First-principles data

Q: What does HSE06 with r²SCAN's spin-orbit shift give for a bilayer with WSi2N4 on top of MoSeTe?
A: The computed band gap Eg of MoSeTe is 1.59 eV and the computed band gap Eg of WSi2N4 is 2.73 eV.

Task: estimate the r²SCAN+rVV10 result for AlBiSe5Sr2 (Cmc2_1, orthorhombic).
Answer: F_vib including zero-point energy at 50 K 25 meV/atom, F_vib including zero-point energy at 100 K 19 meV/atom, F_vib including zero-point energy at 200 K -6 meV/atom, F_vib including zero-point energy at 298 K -42 meV/atom, F_vib including zero-point energy at 600 K -196 meV/atom and F_vib including zero-point energy at 1000 K -460 meV/atom

Task: estimate the r²SCAN result for AuPdPt (C2/m, monoclinic).
Answer: average net Bader charge per Pd atom 0.12 e, average net Bader charge per Pt atom -0.09 e and average net Bader charge per Au atom -0.03 e

Q: What does r²SCAN + spin-orbit coupling give for Cu2S2SeSn (Cmc2_1, orthorhombic) (remark: The undoped crystal's own electrons and holes change the coefficient by 10 μV/K or more up to 10¹⁹ per cm³ at 300 K, up to 10²⁰ at 600 K and up to 10²⁰ at 900 K, and the second set's often at heavier doping and lower temperature too. Those values, of which some even have their sign reversed, hang on the gap, and on giving electrons and holes the same relaxation time. r2SCAN usually makes a gap too narrow. HSE06 gives these bands a gap of 0.60 eV)?
A: The σa/τ (undoped, 300 K) is 0.41 ×10¹⁸ per Ω m s, the σa/τ (undoped, 600 K) is 1.3 ×10¹⁸ per Ω m s, the σa/τ (undoped, 900 K) is 2.7 ×10¹⁸ per Ω m s, the undoped conductivity σ along lattice vector b divided by scattering time τ at 300 K is 0.88 ×10¹⁸ per Ω m s, the undoped conductivity σ along lattice vector b divided by scattering time τ at 600 K is 2.2 ×10¹⁸ per Ω m s and the undoped conductivity σ along lattice vector b divided by scattering time τ at 900 K is 4.1 ×10¹⁸ per Ω m s.

Task: estimate the PET-MAD, harmonic, on a structure that the potential relaxed and DFT didn't result for Ir3Si4W (P2_1/m, monoclinic).
Answer: wavenumber of the lowest-lying q = 0 optical phonon computed with an ML potential (negative for an unstable mode) 72 cm⁻¹, highest zone-centre mode wavenumber from an ML force field neglecting LO/TO splitting 452 cm⁻¹, lowest phonon frequency at cell-doubling wavevectors from a machine-learning potential (negative if imaginary) 26 cm⁻¹, imaginary soft-mode frequency from an ML potential (most negative value, 0 if none) 0 cm⁻¹, MLIP maximum phonon frequency 457 cm⁻¹ and average phonon frequency from a machine-learning interatomic potential 229 cm⁻¹

Task: estimate the r²SCAN result for SrPrTc2O5N (C2).
Answer: E_f -2.2 eV per atom

Q: What does r²SCAN+U give for MgO6Ti3 (R-3, rhombohedral)?
A: The bulk modulus B is 154 GPa.

Q: What does r²SCAN give for BaSr2Au2 (P4/mbm)?
A: The Ba 5p orbital occupancy per atom is 6.0, the band center ε_5p − EF of occupied Ba states is -14.27 eV, the Au 5d orbital occupancy per atom is 9.9 and the band center ε_5d − EF of occupied Au states is -4.61 eV.

Q: What does r²SCAN give for AgGa2NaO4 (I-4, tetragonal)?
A: The density is 5.24 g cm⁻³, the formation energy with respect to competing phases is 49 meV/atom and the cohesive energy Ec is 4.32 eV per atom.

Q: What does r²SCAN shifted to the HSE06 gap + spin-orbit coupling give for CsI4K2Tl (P2/m, monoclinic)?
A: The index of refraction at 589 nm approximately perpendicular to the bc-plane is 1.94, the nb(589 nm) is 1.95 and the RI at 589 nm (8° from the c axis) is 1.96.

Q: What does r²SCAN give for a BCuSSe(1 1 0) slab (I2_12_12_1, orthorhombic) (terminated by Se over CuB, from the bulk band edges)?
A: The CBM depth below vacuum is 3.3 eV.

Task: estimate the AM05 result for Li3In (Fm-3m) (at 3 GPa).
Answer: electronic DOS in a window of about ±0.2 eV centered on the Fermi energy 0.372 states/eV per atom and mean Fermi velocity ⟨vF⟩ 8.868 10⁵ m/s